Calculated properties

We ran r2SCAN+rVV10 on (HfO₂)₀.₈₇(Ta₂O₅)₀.₀₉₆(Al₂O₃)₀.₀₃₄ glass (remark: a learned potential made the glass) and found that its electronic dielectric constant ε_el is 4.30 and its zero-frequency dielectric constant is 19.6.
We ran DFT-HSE06 on rhombohedral ScInTe₃ in R3m, #160 and found that its calculated minimum vertical gap between the valence and conduction bands is 1.41 eV.
When the (101) surface plane of tetragonal Cu₂PS₄ in I4̄2m, #121 (13.8 Å thick layer) is calculated with DFT (LDA), the work function φ is 5.9 eV.
When monoclinic Y₄ZnSeS₂ in P2/m, #10 is calculated with DFT-r2SCAN (remark: metallic, and in good metals electrons carry most of the heat), the B/G is 1.74, the speed of sound (longitudinal) is 5.20 km s⁻¹, the transverse speed of sound is 2.97 km s⁻¹, the mean acoustic wave velocity is 3.30 km s⁻¹, the T_D is 346 K and the minimum phonon thermal conductivity is 0.77 W/(m·K).
When Au3SnP7 in P21/m (at 600 K) is calculated with DFT-r2SCAN, the median phonon mean free path for heat conduction is 16 nm, the median speed of heat-carrying phonons is 2.2 km s⁻¹ and the median τ_ph (heat carriers) is 6.6 ps.
When orthorhombic FeGe₂O₄ in Imma, #74 is calculated with r2SCAN+U, the incompressibility is 139 GPa.
When monoclinic LaTa₂O₆ in C2/m, #12 is calculated with DFT-r2SCAN, the stiffness matrix element C46 is 25.3 GPa.
When BaSrMgIrO6 in F-43m is calculated with DFT-HSE06, the frequency of the highest optical mode at Γ calculated with the HSE06 hybrid functional, neglecting LO–TO splitting is 803 1/cm, the band strength A of the most intense infrared absorption with the HSE06 hybrid functional is 3960 km/mol per formula unit, the HSE06 total integrated infrared absorption intensity per unit volume is 76.54 km/mol per Å³ and the fraction of the total IR intensity in the strongest line (HSE06) is 41 %.
We ran DFT-r2SCAN on rhombohedral LiBiSSe in R3m, #160 and found that its average electron effective mass is 0.25 m_e.
When tetragonal MgAs₂ in I4₁22, #98 (temperature: 300) is calculated with Boltzmann equation in r2SCAN, the average lattice thermal conductivity at room temperature from the Boltzmann transport equation with r2SCAN is 7.34 W/(m·K), the smallest principal value of the lattice thermal conductivity tensor at room temperature calculated with the r²SCAN functional is 6.31 W/(m·K), the ratio of the largest to the smallest principal lattice thermal conductivity at room temperature calculated with r2SCAN is 1.5, the average frequency-normalised phonon broadening at room temperature at the r2SCAN level is 0.8 % and the coherence fraction κ_C/(κ_P + κ_C) at room temperature from r2SCAN BTE calculations is 1.18 %.
When a (001)-oriented film of Fe₄Co₃ (approximately 10 Å thick, {100} in cubic notation) is calculated with DFT-HSE06, the magnetization M is 2.7 μB per atom.
When tetragonal MgIn₂GeN₄ in I4̄2m, #121 is calculated with DFT-HSE06, the minimum vertical separation between the two lowest conduction bands near the CBM (HSE06, up to 5 eV) is 2.60 eV.